DFT results

r2SCAN run on ZnHfCd (No. 107) finished: volume of the unit cell (6 atoms) = 111.7 Å³
PBE run on Hf₂CN (No. 59) finished: volume of the unit cell (Z = 2) = 97.00 Å³
MACE-MPA-0 (machine-learned potential) run on CaBaSb₄O₁₂ (No. 162) finished: volume of the unit cell = 272.3 Å³, number of formula units Z = 1
PET-OMATPES (a learned potential that was trained on r²SCAN), at its own relaxed structure and not DFT's run on beta-Ti3Au (Pm-3n) finished: volume of the unit cell (Z = 2) = 131.5 Å³
AM05 run on TiCu₄S₄ (No. 121) finished: volume of the unit cell (18 atoms) = 304.6 Å³
LDA run on Ti2S3Te (P3m1) finished: volume of the unit cell (6 atoms) = 115.6 Å³, volume per atom = 19.27 Å³
r²SCAN+rVV10 run on TlSbSeS (No. 2) finished: volume of the unit cell (Z = 2) = 225.8 Å³
HSE06+D3 run on C₁₆H₈Br₂P₂O₂ (No. 14) (remark: doubtful: the cells may differ in a second way, such as a distortion that only some of them made, so their differences needn't come from the stated change) finished: volume of the unit cell (60 atoms) = 720.4 Å³, volume per atom = 12.01 Å³